{"formula": "NaSbSe₂", "sg": "C2/c", "xc": "r2SCAN+rVV10", "me* (4° from [100]) [m_e]": 0.17, "electron effective mass along b [m_e]": 0.20, "electron m* at 4° relative to the a–b plane normal [m_e]": 4.4}
{"formula": "MoLiCs₂Cl₆", "sg": "R3̄m", "xc": "r2SCAN+U+rVV10", "effective mass of electrons in the (001) plane [m_e]": 2.3}
{"formula": "SnAl₂Se₄", "sg": "Cccm", "xc": "r2SCAN+rVV10", "electron effective mass along b [m_e]": 0.41, "electron effective mass along c [m_e]": 0.47, "a-axis electron effective mass [m_e]": 2.9}
{"formula": "Cu₂AgHS₂O₁₀", "sg": "C2/m", "xc": "r2SCAN", "me* (2° from [100]) [m_e]": 3.4, "electron effective mass along b [m_e]": 6.2}
{"formula": "CdNaK₂Cl₅", "sg": "Cmc2₁", "xc": "r2SCAN+rVV10", "a-axis electron effective mass [m_e]": 0.43, "electron effective mass along b [m_e]": 0.58, "electron effective mass along c [m_e]": 0.59}
{"formula": "TcMnO₄F", "sg": "C2/m", "xc": "r2SCAN+U", "electron effective mass along b [m_e]": 8.3, "electron effective mass along [101] [m_e]": 12, "electron mass 5° off the [101̄] direction [m_e]": 34}
{"formula": "Pb2PtNpO6", "sg": "C2/m", "xc": "r2SCAN", "electron effective mass along b [m_e]": 1.3, "electron effective mass along c [m_e]": 1.6}
{"formula": "URh₂O₆", "sg": "P4₂/mnm", "xc": "r2SCAN", "effective mass of electrons in the (001) plane [m_e]": 15}
{"formula": "V₄Ni₂O₉", "sg": "Cc", "xc": "r2SCAN+U", "a-axis electron effective mass [m_e]": 5.0, "electron effective mass perpendicular to the ab plane [m_e]": 12, "electron effective mass along b [m_e]": 13}
{"formula": "BiGaAl2Se6", "sg": "C2/c", "xc": "r2SCAN+rVV10", "electron effective mass at 2° from the c axis [m_e]": 0.41, "electron effective mass along b [m_e]": 0.46, "electron mass in a direction 2° away from the perpendicular to the b–c plane [m_e]": 3.5}
{"formula": "YOBr", "sg": "R3̄m", "xc": "r2SCAN+rVV10", "effective mass of electrons in the (001) plane [m_e]": 0.83}
{"formula": "W₂Gd₂O₉", "sg": "Cmcm", "xc": "r2SCAN", "electron effective mass along c [m_e]": 0.48}
{"formula": "KLiMnSe2", "sg": "I-4m2", "xc": "r2SCAN", "effective mass of electrons in the (001) plane [m_e]": 1.1, "electron effective mass along c [m_e]": 4.1}
{"formula": "WNa₃O₄Cl", "sg": "P4/nmm", "xc": "r2SCAN", "effective mass of electrons in the (001) plane [m_e]": 0.80, "electron effective mass along c [m_e]": 0.62}
{"formula": "ScAlN2", "sg": "Pmc21", "xc": "r2SCAN", "electron effective mass along c [m_e]": 1.3, "electron effective mass along b [m_e]": 2.0, "a-axis electron effective mass [m_e]": 3.0}
{"formula": "B₂P₂N₂Br₄Cl₆", "sg": "Cmce", "xc": "r2SCAN+rVV10", "a-axis electron effective mass [m_e]": 2.9, "electron effective mass along b [m_e]": 4.7, "electron effective mass along c [m_e]": 16}